Computed values

With r2SCAN, we obtain for Au2ZnGa2 [P-3m1] a conventional cell volume (5 atoms) of 89.15 Å³.
With HSE06, we obtain for MgCd2Te3 [Pm, No. 6] a conventional cell volume of 417.8 Å³, a number of atoms in the cell of 12 and a volume per atom of 34.82 Å³.
Calculations on Fe2NiRu5 [I4/mmm, No. 139] with r2SCAN+rVV10 yield a conventional cell volume of 195.8 Å³ and a number of formula units Z of 2.
Calculations on BaSnRuO5 [P-6m2, No. 187] with r2SCAN yield a conventional cell volume of 843.5 Å³, a number of atoms in the cell of 64 and a volume per atom of 13.18 Å³.